First-principles data

silver aluminum ditelluride (AgAlTe2) (R-3m, #166); PET-OMAD-S (machine-learned potential); cell volume (hexagonal axes, Z = 3) 286.0 Å³; volume per atom 23.83 Å³
pilsenite (Bi4Te3); r²SCAN+rVV10; unit-cell volume (hexagonal axes, 21 atoms) 729.8 Å³
TaAg (Cmme, #67); GGA-PBEsol; unit-cell volume 136.7 Å³; number of atoms in the cell 8
NbV3O8 (P2/m); PET-OMat-S (machine-learned potential); volume of the conventional unit cell 132.5 Å³; number of atoms in the cell 12; volume per atom 11.04 Å³
V6CrMo3 (Amm2); GGA-PBEsol; cell volume 267.6 Å³; number of atoms in the cell 20; volume per atom 13.38 Å³
Hf6TeSe3 (Amm2); rVV10; volume of the unit cell (20 atoms) 462.3 Å³
Ba2TiSnO6 (P4/mmm, #123); r²SCAN; conventional cell volume (10 atoms) 134.6 Å³
CaLa2Se3 (P-3m1, #164); BLYP; unit-cell volume (Z = 1) 177.8 Å³
Ti3Co3GeSi2 (P-62m); GGA-PBE; unit cell volume 119.4 Å³; number of atoms in the cell 9
CrRhS3 (P2_1/m, #11); r²SCAN+rVV10; volume of the unit cell 170.3 Å³; number of formula units Z 2
Tl2GeBr6 (Fm-3m); r²SCAN+rVV10; volume of the unit cell (36 atoms) 1054 Å³; volume per atom 29.28 Å³
AlCu (Pmmn, #59); GGA-PBE; volume of the unit cell 54.83 Å³; number of formula units Z 2
Ni3CuIn2 (P-6m2, #187); MACE-MPA-0 (machine-learned potential); conventional cell volume (Z = 1) 97.72 Å³
BaTiTe3 (P6_3/mmc, #194); GGA-PBE; conventional cell volume (Z = 2) 325.3 Å³
CuIn4 (P4/nbm, #125); GGA-PBEsol; volume of the conventional unit cell 225.4 Å³; number of formula units Z 2
rock-salt scandium(III) nitride; DFT-LDA; volume of the unit cell 86.84 Å³; number of formula units Z 4
SiGeO4 (P1, #1); r²SCAN; cell volume V 233.8 Å³; number of formula units Z 3
Mg3Fe9O16 (I-42d, #122); r²SCAN+U; unit cell volume (Z = 4) 1219 Å³
CsCl-type TiFe; r²SCAN; conventional cell volume 25.35 Å³; number of atoms in the cell 2
Y4Ni3HfO14 (R-3m, #166); r²SCAN+U; volume of the unit cell (hexagonal axes) 743.8 Å³; number of atoms in the cell 66
Zr3As (I-4, #82); PET-OMat-S (machine-learned potential); cell volume (32 atoms) 668.4 Å³
Hf5C4N (R-3m); HSE; unit cell volume (hexagonal axes) 370.2 Å³; number of formula units Z 3
Cu3IrIn8 (Pm-3m, #221); PET-MAD-S 1.6 (machine-learned potential); volume of the unit cell (Z = 1) 251.7 Å³; volume per atom 20.98 Å³
Sr2AlSbTe5 (Cmc21); r²SCAN+rVV10; volume of the unit cell (36 atoms) 1189 Å³; volume per atom 33.03 Å³